Simulation summary

1. zinc-blende BN, (S_N + Be_B) complex: hybrid DFT (HSE06) binding energy of the complex (Be_B (q = -1) + S_N (q = +1) ⇌ (Be_B–S_N) (q = 0), positive = bound) 0.78 eV
2. InGaZnO4 (P2/m), Al on Zn's site next to a vacancy of Ga, an ordered alloy: DFT (r2SCAN) (remark: the host may rearrange around Al_Zn–v_Ga(+1); Al_Zn–v_Ga can rearrange into a lower defect; the host may rearrange around v_Ga(0); v_Ga can rearrange into a lower defect) binding energy of the complex (Al_Zn (q = +1) + Va_Ga (q = 0) ⇌ (Al_Zn–Va_Ga) (q = +1), positive = bound) 0.70 eV
3. monoclinic ZrO2 (#14), (Y_Zr + La_Zr) complex: PBE0 (remark: the host may rearrange around La_Zr–Y_Zr(+1); the host may rearrange around La_Zr(+1)) binding energy of the complex (La_Zr (q = +1) + Y_Zr (q = 0) ⇌ (La_Zr–Y_Zr) (q = +1), positive = bound) 0.92 eV
4. wurtzite AlN (P63mc), B on Al's site next to B on Al's site: hybrid DFT (HSE06) binding energy of the complex (Fermi level at the valence band maximum, positive = bound) 0.14 eV, binding energy of the complex (Fermi level in the middle of the gap, positive = bound) -0.11 eV, binding energy of the complex (neutral pair from neutral constituents, positive = bound) -0.11 eV
5. HfO2 (Pca21), La on Hf's site next to a vacancy of O: hybrid DFT (HSE06) (remark: the host may rearrange around La_Hf(+2)) binding energy of the complex (Fermi level at the host's own trapped hole's level, positive = bound) 0.59 eV
6. β-Si3N4 (P63/m), vacancy of N next to interstitial H: hybrid DFT (HSE06) binding energy of the complex (Va_N (q = +1) + H_i (q = +1) ⇌ (Va_N–H_i) (q = +2), positive = bound) 0.18 eV, binding energy of the complex (Va_N (q = -1) + H_i (q = -1) ⇌ (Va_N–H_i) (q = -2), positive = bound) 1.12 eV, binding energy of the complex (Va_N (q = -2) + H_i (q = -1) ⇌ (Va_N–H_i) (q = -3), positive = bound) 0.50 eV
7. zinc-blende InP (#216), (P_In + Mg_In) complex: hybrid DFT (HSE06) binding energy of the complex (Mg_In (q = -1) + P_In (q = +2) ⇌ (Mg_In–P_In) (q = +1), positive = bound) 0.60 eV, binding energy of the complex (Mg_In (q = -1) + P_In (q = +1) ⇌ (Mg_In–P_In) (q = 0), positive = bound) 0.38 eV, binding energy of the complex (Mg_In (q = -1) + P_In (q = 0) ⇌ (Mg_In–P_In) (q = -1), positive = bound) 0.16 eV
8. rhombohedral LaAlO3 (R-3c), vacancy of Al next to interstitial H: hybrid DFT (HSE06) (remark: a level of v_Al–H_i may be missing) binding energy of the complex (Va_Al (q = -3) + H_i (q = +1) ⇌ (Va_Al–H_i) (q = -2), positive = bound) 2.22 eV
9. zircon (ZrSiO4), (H_i + P_Si) complex: hybrid DFT (HSE06) (remark: some electrons of P_Si(-3) may be the host's own) binding energy of the complex (Fermi level at the host's own trapped electron's level, positive = bound) -0.15 eV
10. zinc-blende ZnSe (#216), (H_i + Al_Zn) complex: hybrid DFT (HSE06) binding energy of the complex (Fermi level at the valence band maximum, positive = bound) -0.49 eV, binding energy of the complex (Fermi level in the middle of the gap, positive = bound) 0.04 eV, binding energy of the complex (Fermi level at the conduction band minimum, positive = bound) 1.05 eV, binding energy of the complex (neutral pair from neutral constituents, positive = bound) 2.27 eV
11. Si-I, (Pt_Si + C_Si) complex: hybrid DFT (HSE06) binding energy of the complex (Fermi level at the valence band maximum, positive = bound) 0.27 eV, binding energy of the complex (Fermi level in the middle of the gap, positive = bound) 0.70 eV, binding energy of the complex (Fermi level at the conduction band minimum, positive = bound) 0.59 eV, binding energy of the complex (neutral pair from neutral constituents, positive = bound) 0.70 eV
12. HfZrO4 (#7), (Ta_Hf + F_O) complex, atomically ordered alloy: hybrid DFT (HSE06) (remark: some electrons of Ta_Hf(-3) may be the host's own) binding energy of the complex (F_O (q = +1) + Ta_Hf (q = -3) ⇌ (F_O–Ta_Hf) (q = -2), positive = bound) 0.66 eV
13. zinc-blende GaAs (F-43m), Be on Ga's site next to Se on As's site: hybrid DFT (HSE06) binding energy of the complex (Be_Ga (q = -1) + Se_As (q = +1) ⇌ (Be_Ga–Se_As) (q = 0), positive = bound) 0.44 eV
14. bixbyite In2O3, (Sn_In + Mo_In) complex: PBE0 binding energy of the complex (Mo_In (q = +3) + Sn_In (q = +1) ⇌ (Mo_In–Sn_In) (q = +4), positive = bound) -1.01 eV, binding energy of the complex (Mo_In (q = +2) + Sn_In (q = +1) ⇌ (Mo_In–Sn_In) (q = +3), positive = bound) -0.66 eV, binding energy of the complex (Mo_In (q = +1) + Sn_In (q = +1) ⇌ (Mo_In–Sn_In) (q = +2), positive = bound) -0.39 eV
15. 3C-SiC, (H_i + Va_C) complex: hybrid DFT (HSE06) binding energy of the complex (Va_C (q = +2) + H_i (q = -1) ⇌ (Va_C–H_i) (q = +1), positive = bound) 2.47 eV, binding energy of the complex (Va_C (q = +1) + H_i (q = -1) ⇌ (Va_C–H_i) (q = 0), positive = bound) 2.17 eV
16. α-quartz SiO2, (As_Si + Al_Si) complex: hybrid DFT (HSE06) binding energy of the complex (Fermi level at the valence band maximum, positive = bound) 0.27 eV, binding energy of the complex (Fermi level in the middle of the gap, positive = bound) 1.33 eV, binding energy of the complex (Fermi level at the conduction band minimum, positive = bound) -0.92 eV, binding energy of the complex (neutral pair from neutral constituents, positive = bound) 4.46 eV
17. ZnTe (F-43m), N on Te's site next to P on Te's site: DFT (r2SCAN) binding energy of the complex (N_Te (q = -1) + P_Te (q = -1) ⇌ (N_Te–P_Te) (q = -2), positive = bound) -0.41 eV
18. hexagonal La2O3, (N_O + N_O) complex: PBE0 (remark: the host may rearrange around N_O(+2); the host may rearrange around N_O(+1); a level of N_O–N_O may be missing) binding energy of the complex (N_O (q = +1) + N_O (q = +2) ⇌ (N_O–N_O) (q = +3), positive = bound) 4.08 eV
19. sinoite (Si2N2O), (N_O + C_N) complex: hybrid DFT (HSE06) binding energy of the complex (C_N (q = +1) + N_O (q = +1) ⇌ (C_N–N_O) (q = +2), positive = bound) 0.85 eV, binding energy of the complex (C_N (q = 0) + N_O (q = +1) ⇌ (C_N–N_O) (q = +1), positive = bound) 0.78 eV, binding energy of the complex (C_N (q = 0) + N_O (q = 0) ⇌ (C_N–N_O) (q = 0), positive = bound) 0.23 eV, binding energy of the complex (C_N (q = 0) + N_O (q = -1) ⇌ (C_N–N_O) (q = -1), positive = bound) 0.10 eV, binding energy of the complex (C_N (q = -1) + N_O (q = -1) ⇌ (C_N–N_O) (q = -2), positive = bound) -0.66 eV
20. Ge-I, (Si_Ge + N_Ge) complex: hybrid DFT (HSE06) binding energy of the complex (N_Ge (q = +1) + Si_Ge (q = 0) ⇌ (N_Ge–Si_Ge) (q = +1), positive = bound) 0.11 eV, binding energy of the complex (N_Ge (q = 0) + Si_Ge (q = 0) ⇌ (N_Ge–Si_Ge) (q = 0), positive = bound) 0.33 eV, binding energy of the complex (N_Ge (q = -1) + Si_Ge (q = 0) ⇌ (N_Ge–Si_Ge) (q = -1), positive = bound) 0.40 eV
21. diamond (C), (Sn_C + Ge_C) complex: hybrid DFT (HSE06) (remark: Ge_C–Sn_C(+2) may not be converged) binding energy of the complex (Fermi level at the valence band maximum, positive = bound) -1.77 eV